At the r2SCAN level, Ge1 Mo1 Ni1 (Pnma, orthorhombic) shows an energy above the convex hull of 43 meV atom⁻¹, an atomisation energy per atom of 4.90 eV per atom, a density of states at the Fermi level of 0.47 per eV per atom, a Sommerfeld constant without mass enhancement of 3.30 mJ/(mol K²) and a crystallographic density Dx of 9.39 g/cm3.